{"formula": "ScNiIr2", "sg": "P4/mmm", "xc": "DFT-r2SCAN", "plasma frequency [eV]": 5.98, "rms Fermi velocity [×10⁵ m/s]": 5.08, "resistivity times mean free path [×10⁻¹⁶ Ω m²]": 7.48, "lowest plasma frequency [eV]": 5.08, "highest plasma frequency [eV]": 6.39, "resistivity times mean free path along best axis [×10⁻¹⁶ Ω m²]": 6.67}
{"formula": "Sr3Ir4Sn4", "sg": "I-43m", "xc": "DFT-r2SCAN", "electron phonon coupling lambda": 0.64, "three lowest branches share of lambda [%]": 15, "superconducting temperature [K]": 2.4, "superconducting temperature anisotropic [K]": 2.5, "superconducting temperature by McMillan's formula [K]": 2.7, "superconducting temperature by Allen and Dynes formula [K]": 2.8}
{"formula": "Ba2In3Bi2", "case": "(100) film, about 12 Å thick (on the ordered crystal's own axes), with As for the outermost Bi", "xc": "BEEF-vdW", "remark": "doubtful", "density of states within about 0.2 eV of the Fermi level [states/eV per atom]": 0.406}
{"formula": "Al3N2As", "sg": "No. 119", "case": "+1.5% biaxial strain in the (001) plane, other dimensions held", "xc": "DFT-r2SCAN", "density of states within about 0.2 eV of the Fermi level [states/eV per atom]": 0.039, "energy relative to the unstrained cell [meV/atom]": 6.226, "mean in-plane stress, positive in tension [GPa]": 4.753}
{"formula": "Sc2ZrRu3Ge3", "sg": "No. 38", "xc": "DFT-r2SCAN", "quadrupole coupling size (Zr) [MHz]": 9.81, "highest NQR line (Zr) [MHz]": 2.88}
{"formula": "AgCuO2", "sg": "No. 12", "xc": "r2SCAN + SOC", "remark": "The undoped crystal's own electrons and holes change the coefficient by 10 μV/K or more up to 10²⁰ per cm³ at 300 K, up to 10²¹ at 600 K and up to 10²¹ at 900 K, and the second set's often at heavier doping and lower temperature too. Those values, of which some even have their sign reversed, hang on the overlap, and on giving electrons and holes the same relaxation time. r2SCAN can close a real gap. HSE06 gives these bands a gap of 0.83 eV", "undoped Seebeck coefficient (third, 300 K) [μV/K]": 90, "undoped Seebeck coefficient (third, 600 K) [μV/K]": 65, "undoped Seebeck coefficient (third, 900 K) [μV/K]": 47}
{"formula": "HfCo2B2", "sg": "I4/mmm", "case": "(100) surface, 3.4 Å film", "xc": "DFT-r2SCAN", "mean distance to the nearest neighbour [Å]": 1.977, "distance between the film's outermost nuclei [Å]": 1.818, "shortest distance between two atoms [Å]": 1.776}
{"formula": "Sc8InAl2", "sg": "No. 71", "xc": "DFT-r2SCAN", "states at the Fermi level per eV per atom of its element (Sc 3d)": 0.81, "states at the Fermi level per eV per atom of its element (In 5s)": 0.010, "states at the Fermi level per eV per atom of its element (In 5p)": 0.20, "states at the Fermi level per eV per atom of its element (Al 3p)": 0.19}